CuAsTe [Pnma] by r²SCAN+rVV10 => width of the hyperbolic range of photon energy 0.00 eV, chroma C* 1, lightness L* 69, redness a* 1, yellowness b* 0.0, least plasma energy over polarisations 1.76 eV
Na₂PuBr₂Cl₄ [C2/m] by r²SCAN+rVV10 => electron mass (at 27° from the normal to the ab plane) 14 m_e, electron mass (along b) 37 m_e
Hf6W3Mo2Re6Zn [C2] by r²SCAN => volume 17.4 Å³ per atom
HfZr [P6̄m2] by r²SCAN => lattice constant a 3.219 Å, lattice constant c 5.096 Å, density 9.796 g/cm³, mean distance to the nearest neighbour 3.154 Å, shortest distance from Zr to its first shell of neighbours 3.154 Å, longest distance from Zr to its first shell of neighbours 3.219 Å
Ca7Sb3O2 [I4/mmm] by r²SCAN => colour CIELAB (L*) 56, colour CIELAB (a*) -2, colour CIELAB (b*) -14, colour CIELAB (C*) 14
CsI2 [C2/m] by HSE => calculated least direct gap 2.03 eV, calculated band gap with spin-orbit coupling 1.92 eV, calculated least direct gap with spin-orbit coupling 1.94 eV
Li6CrF12 [R-3] by r²SCAN+SOC => valence spin splitting 0.00 meV, valence spin splitting coefficient α 0.00 eV Å, conduction spin splitting 0.00 meV, conduction spin splitting coefficient α 0.00 eV Å
Rb₃Ac₂PaS₆ [C2/m] by r²SCAN+rVV10 => states at Fermi level with spin-orbit coupling 0.59 per eV per atom
TlZnInS3 [P21/m] by r²SCAN+rVV10 => energy above hull 75 meV/atom, cohesive energy 3.38 eV/atom, density 5.57 g/cm³, formation energy with spin-orbit coupling -0.698 eV/atom
CrSBr (chromium sulfur bromide) [Pmmn] by r²SCAN+rVV10 shifted to the HSE06 gap => calculated onset above band gap 0.01 eV, efficiency of an ideal solar cell 0.5 μm thick by direct absorption 26.8 %
Pd₅Pt₄Ag [P4/mmm] by r²SCAN => plasma frequency 5.80 eV, rms Fermi velocity 3.85 ×10⁵ m/s, resistivity times mean free path 7.23 ×10⁻¹⁶ Ω m², lowest plasma frequency 4.56 eV, highest plasma frequency 6.32 eV, resistivity times mean free path along best axis 5.81 ×10⁻¹⁶ Ω m²
NaTlSeS₂ [Cc] by r²SCAN => hole mass (harmonic mean over directions) 1.707 m_e, shear modulus (Hill average) 8.80 GPa, Young's modulus (Hill average) 22.90 GPa, highest zone-centre vibration of the computed cell 459.7 cm⁻¹, energy of mixing from NaTlS3 and NaTlSe3 in the Cm structure 13.55 meV/atom, Poisson's ratio (Hill average) 0.302